Calculated properties

MgMnCr4O8 in I-4m2
functional: PBE+U
volume of the unit cell (Z = 2): 310.5 Å³

(C2H7N)(C2N2S4) in P1
functional: r2SCAN+D4
volume of the unit cell (Z = 1): 261.9 Å³
volume per atom: 14.55 Å³